First-principles data

Compound & Space group & Case & Theory & Substitutional energy [eV] \\
\hline
CaZr$_2$TeO$_8$ & Cmmm, no. 65 & P substituting for O (next to 1 Ca, 1 Te and 1 Zr), 1 out of 16 & PBEsol & 5.2 \\
Ti$_2$Pd$_3$In & P-3m1, no. 164 & Ni substituting for Pd (next to 1 In, 6 Pd and 7 Ti), 1 out of 18 & BEEF-vdW & 0.3 \\